DFT results

| formula | symmetry | theory | result |
|---|---|---|---|
| C2H10N2Nd2O16S4 | P-1 | r2SCAN+rVV10 and r2SCAN | Fröhlich α (electrons) 8.49; Fröhlich coupling constant α for holes 13.6; mean longitudinal optical phonon energy 52 meV |
| BaGeSiS4 | P21/m | r2SCAN+rVV10 and r2SCAN | Fröhlich α (electrons) 2.27; polaron binding energy for electrons 64 meV; polaron mass for electrons 1.5 mₑ; mean longitudinal optical phonon energy 27 meV |
| Ba₂LaSbO₆ | #12 | r2SCAN meta-GGA | Fröhlich α (electrons) 2.68; polaron binding energy for electrons 149 meV; polaron mass for electrons 1.1 mₑ; mean longitudinal optical phonon energy 54 meV |
| NaY3SiS7 | P63 | r2SCAN meta-GGA | Fröhlich α (electrons) 1.79; polaron binding energy for electrons 66 meV; polaron mass for electrons 1.3 mₑ; Fröhlich coupling constant α for holes 2.39; E_bind of the hole polaron 88 meV; hole polaron effective mass 2.7 mₑ |
| Sr2Pb | Pnma | r2SCAN meta-GGA | Fröhlich α (electrons) 0.238; polaron binding energy for electrons 2.9 meV; Fröhlich coupling constant α for holes 0.497; E_bind of the hole polaron 6.1 meV; mean longitudinal optical phonon energy 12 meV |
| Ca₂Ni₃O₈ | #12 | r2SCAN+U | Fröhlich α (electrons) 1.52; polaron binding energy for electrons 96 meV; polaron mass for electrons 3.1 mₑ; mean longitudinal optical phonon energy 61 meV |
| Y₃InO₆ | #36 | r2SCAN meta-GGA | Fröhlich α (electrons) 1.91; polaron binding energy for electrons 122 meV; polaron mass for electrons 0.71 mₑ; Fröhlich coupling constant α for holes 5.36; mean longitudinal optical phonon energy 62 meV |
| double perovskite Ba₂YSbO₆ | #225 | r2SCAN meta-GGA | Fröhlich α (electrons) 2.19; polaron binding energy for electrons 125 meV; polaron mass for electrons 0.66 mₑ; Fröhlich coupling constant α for holes 4.76; E_bind of the hole polaron 283 meV; hole polaron effective mass 8.2 mₑ |
| Al₄C₂SeS | #82 | r2SCAN meta-GGA | Fröhlich α (electrons) 0.504; polaron binding energy for electrons 35 meV; polaron mass for electrons 0.35 mₑ; Fröhlich coupling constant α for holes 0.833; E_bind of the hole polaron 58 meV |
| B₈O | #8 | r2SCAN meta-GGA | Fröhlich α (electrons) 0.160; polaron binding energy for electrons 18 meV; polaron mass for electrons 1.0 mₑ; Fröhlich coupling constant α for holes 0.124; E_bind of the hole polaron 14 meV; hole polaron effective mass 0.58 mₑ |
| SrIn₂O₄ (strontium indate) | #227 | r2SCAN meta-GGA | Fröhlich α (electrons) 1.29; polaron binding energy for electrons 84 meV; polaron mass for electrons 0.39 mₑ; mean longitudinal optical phonon energy 64 meV |
| Y₂MgHfO₆ | #14 | r2SCAN meta-GGA | Fröhlich α (electrons) 3.20; polaron binding energy for electrons 231 meV; polaron mass for electrons 2.4 mₑ; Fröhlich coupling constant α for holes 4.39; E_bind of the hole polaron 329 meV; mean longitudinal optical phonon energy 69 meV |
| SrGaTaO₅ | #15 | r2SCAN meta-GGA | Fröhlich α (electrons) 2.78; polaron binding energy for electrons 197 meV; polaron mass for electrons 1.5 mₑ; Fröhlich coupling constant α for holes 5.40; E_bind of the hole polaron 401 meV; mean longitudinal optical phonon energy 68 meV |
| Ba3SrMg2Te2O12 | R3m | r2SCAN meta-GGA | Fröhlich α (electrons) 2.04; polaron binding energy for electrons 120 meV; polaron mass for electrons 0.56 mₑ; Fröhlich coupling constant α for holes 4.66; E_bind of the hole polaron 286 meV |
| LaCoTeO₆ | #149 | r2SCAN+U | Fröhlich α (electrons) 5.66; Fröhlich coupling constant α for holes 5.13; E_bind of the hole polaron 284 meV; hole polaron effective mass 15 mₑ; mean longitudinal optical phonon energy 51 meV |
| BeSiAsP | #24 | r2SCAN meta-GGA | Fröhlich α (electrons) 0.107; polaron binding energy for electrons 6.4 meV; polaron mass for electrons 0.36 mₑ; Fröhlich coupling constant α for holes 0.126; E_bind of the hole polaron 7.6 meV; hole polaron effective mass 0.50 mₑ |
| CaMg₅S₆ | #12 | r2SCAN meta-GGA | Fröhlich α (electrons) 1.59; polaron binding energy for electrons 76 meV; polaron mass for electrons 0.60 mₑ; Fröhlich coupling constant α for holes 2.46; E_bind of the hole polaron 120 meV; hole polaron effective mass 1.7 mₑ |
| hexagonal zinc indium sulfide | #186 | r2SCAN+rVV10 and r2SCAN | Fröhlich α (electrons) 0.529; polaron binding energy for electrons 18 meV; polaron mass for electrons 0.18 mₑ |
| Bi₂O₂(SeO₄) | #68 | r2SCAN meta-GGA | Fröhlich α (electrons) 2.28; polaron binding energy for electrons 111 meV; polaron mass for electrons 0.83 mₑ; mean longitudinal optical phonon energy 48 meV |
| Ca₂MgWN₄ | #31 | r2SCAN meta-GGA | Fröhlich α (electrons) 1.91; polaron binding energy for electrons 134 meV; polaron mass for electrons 2.0 mₑ; Fröhlich coupling constant α for holes 2.66; E_bind of the hole polaron 189 meV; hole polaron effective mass 4.7 mₑ |
| YbBr₂ (ytterbium(II) bromide) | #61 | r2SCAN+rVV10 and r2SCAN | Fröhlich α (electrons) 1.82; polaron binding energy for electrons 31 meV; polaron mass for electrons 0.40 mₑ; mean longitudinal optical phonon energy 17 meV |
| GeAsTe3 | P-31m | r2SCAN+rVV10 and r2SCAN | Fröhlich α (electrons) 0.326; polaron binding energy for electrons 4.7 meV; polaron mass for electrons 0.091 mₑ; Fröhlich coupling constant α for holes 0.887; E_bind of the hole polaron 13 meV; hole polaron effective mass 0.60 mₑ |
| Ba₇Ti(BO₃)₆ | #148 | r2SCAN meta-GGA | Fröhlich α (electrons) 20.9; mean longitudinal optical phonon energy 50 meV |
| MoTeSe | #160 | r2SCAN+rVV10 and r2SCAN | Fröhlich α (electrons) 0.062; polaron binding energy for electrons 1.7 meV; polaron mass for electrons 0.58 mₑ; Fröhlich coupling constant α for holes 0.086; E_bind of the hole polaron 2.4 meV; hole polaron effective mass 1.1 mₑ |